Calculated properties

DFT-r2SCAN predicts that SrSi<sub>8</sub> in R-3m, No. 166 has a unit cell volume (hexagonal axes, 27 atoms) of 584.5 Å³.